Within optB88-vdW, ZnSnSe₂ (space group Imma) is found to have a cell volume of 444.2 Å³, a number of formula units Z of 4 and a volume per atom of 27.76 Å³.
cubic TlMnCl₃ was studied in SCAN, where its unit cell volume equals 123.6 Å³ and its number of atoms in the cell equals 5.
KLiCdS₂ (space group I-4m2) was studied in r2SCAN+rVV10, where its cell volume (10 atoms) equals 227.3 Å³.
InGa₁₄Sn (space group Amm2) was studied in r2SCAN, where its unit cell volume equals 652.5 Å³ and its number of atoms in the cell equals 32.
Cu2HOI (space group Pnma) was studied in SevenNet-l3i5 (machine-learned potential) (remark: doubtful: it relaxed to a cell whose proportions differ from the given one's by over 8%), where its conventional cell volume (Z = 4) equals 359.8 Å³.
Within rev-vdW-DF2, Sn4Sb3AsS2Te8 (space group Cm) is found to have a unit cell volume (Z = 2) of 1085 Å³ and a volume per atom of 30.13 Å³.
Within PBEsol, Pd₂B (space group I4/mcm) is found to have a unit cell volume of 138.2 Å³ and a number of formula units Z of 4.
PtInTl (space group F-43m) was studied in LDA, where its cell volume V equals 265.7 Å³ and its number of formula units Z equals 4.
Within r2SCAN, Fr2NiHF3 (space group Fmm2) is found to have a unit cell volume (Z = 4) of 692.5 Å³.
Within HSE12, Sn4GeSeTe4 (space group R3m) is found to have a unit cell volume (hexagonal axes, 30 atoms) of 922.7 Å³ and a volume per atom of 30.76 Å³.
SrAlO2F (space group P1) was studied in r2SCAN, where its cell volume V (Z = 16) equals 1156 Å³.
Within GFN1-xTB (tight binding), BC8 Si is found to have a unit cell volume (16 atoms) of 322.8 Å³.
Within PBE, SnSi₃C₄ (space group P-43m) is found to have a unit cell volume of 94.55 Å³ and a number of formula units Z of 1.
Within PET-OMat-S (machine-learned potential), TiN is found to have a unit-cell volume (Z = 4) of 76.98 Å³ and a volume per atom of 9.623 Å³.
KH (space group Fm-3m) was studied in LDA, where its unit cell volume equals 163.2 Å³ and its number of formula units Z equals 4.
IrRh (space group R-3m) was studied in PBEsol, where its volume of the conventional unit cell (hexagonal axes) equals 82.71 Å³ and its number of atoms in the cell equals 6.